1. Ba2WO3F4 (Cc), H substituting for F (site 3 of 4), 1 in 16: r2SCAN+SOC (remark: doubtful: it includes the strain energy of another functional's geometry) substitution energy 5.34 eV
2. SrLaRh5As2 (strontium lanthanum rhodium arsenide) (P4/mmm, No. 123), zirconium incorporated on the lanthanum sublattice, 1 in 4: vdW-DF-cx (remark: doubtful: it includes the strain energy of another functional's geometry) substitution energy -1.15 eV
3. LaBS3 (C2/m, No. 12), silicon incorporated on the boron sublattice, 1 in 8: HSE substitution energy 1.09 eV
4. CsLaSTe (R3m, No. 160), yttrium incorporated on the lanthanum sublattice, 1 in 13: r2SCAN+rVV10+SOC (remark: doubtful: it includes the strain energy of another functional's geometry) substitution energy 0.30 eV
5. wurtz-stannite Cu2CdSiSe4, carbon incorporated on the selenium sublattice (site 2 of 3), 1 in 16: GAM (remark: doubtful: it includes the strain energy of another functional's geometry) substitution energy 3.90 eV
6. Ga6AlAs4Sb3 (P1, No. 1), tin incorporated on the arsenic sublattice (site 2 of 4), 1 in 8: LDA (remark: doubtful: it includes the strain energy of another functional's geometry) substitution energy 1.12 eV
7. KNbO3 (Fd-3m), Hf substituting for Nb, 1 in 8: optB88-vdW (remark: doubtful: it includes the strain energy of another functional's geometry) substitution energy 0.15 eV
8. kagome-staircase Ni3V2O8, platinum incorporated on the nickel sublattice (site 2 of 2), 1 in 6: vdW-DF-cx (remark: doubtful: it includes the strain energy of another functional's geometry) substitution energy 2.71 eV
9. CaMgAsO4F (C2/c), Bi substituting for Ca, 1 in 4: GGA-PBEsol substitution energy 6.39 eV
10. Ti3Ir2In3 (P-62m), Mo substituting for Ti, 1 in 9: r²SCAN substitution energy 1.83 eV
11. AlB2-type TaB2 (P6/mmm), W substituting for Ta, 1 in 8: LAK substitution energy 1.93 eV
12. Mg-Y-Al compound Mg2Y3Al (P-3m1, No. 164), cadmium incorporated on the magnesium sublattice, 1 in 12: GGA-PBEsol substitution energy -0.55 eV
13. V5S4 (vanadium sulfide) (I4/m, No. 87), chlorine incorporated on the sulfur sublattice, 1 in 12: LDA (remark: doubtful: it includes the strain energy of another functional's geometry) substitution energy 1.60 eV
14. Hf2ZrS4Se2, scandium incorporated on the zirconium sublattice in a sheet, 1 in 4: GGA-PBEsol (remark: doubtful) substitution energy 0.27 eV
15. L10 NiPt, ruthenium incorporated on the nickel sublattice, 1 in 16: MACE-MPA-0 (machine-learned potential) substitution energy 0.42 eV
16. Ti5Si2Bi (Fmmm, No. 69), arsenic incorporated on the silicon sublattice, 1 in 8: PET-OMat-S (machine-learned potential) substitution energy -0.35 eV
17. tetragonal Ru2Ge3, silver incorporated on the ruthenium sublattice (site 1 of 3), 1 in 16: PET-OMat-S (machine-learned potential) substitution energy 2.47 eV
18. BeAg2SiS4 (I-4, No. 82), indium incorporated on the silicon sublattice, 1 in 5: r²SCAN substitution energy 1.33 eV
19. Pt5Ni3Ge7Si (Pm), Al substituting for Ge (site 7 of 7), 1 in 21: GGA-PBEsol substitution energy -0.71 eV
20. Rh-Cu-Al compound Rh3CuAl4 (Pmmm, No. 47), lithium incorporated on the copper sublattice, 1 in 4: r²SCAN substitution energy -0.04 eV
21. Mo-Pt compound MoPt3 (P4/mmm, No. 123), rhenium incorporated on the molybdenum sublattice, 1 in 9: r²SCAN (remark: doubtful) substitution energy 0.43 eV
22. Ni8AgCu3Sn4 (P4/mmm), As substituting for Sn (next to 4 Ag, 2 Cu and 8 Ni), 1 in 8: N12 (remark: doubtful: it includes the strain energy of another functional's geometry) substitution energy 0.29 eV
23. Y-Pt-Cu-Ga compound YPtCuGa2 (P4/nmm, No. 129), zirconium incorporated on the yttrium sublattice, 1 in 6: PET-OMAD-S (machine-learned potential) (remark: doubtful: it relaxed to a cell whose proportions differ from the given one's by over 8%) substitution energy 0.83 eV
24. rhombohedral BiAlO3, platinum incorporated on the bismuth sublattice, 1 in 8: vdW-DF-cx (remark: doubtful: it includes the strain energy of another functional's geometry) substitution energy 4.02 eV